According to DFT (r2SCAN), Y2Ge5 [Pmmn] has a real permittivity ε′ at 633 nm of -7.1 and an imaginary part of the dielectric function at 633 nm of 18.
At the DFT (r2SCAN) level, YMg5Pd6 [P2/m] shows a real permittivity ε′ at 633 nm of -10 and an imaginary part of the dielectric function at 633 nm of 11.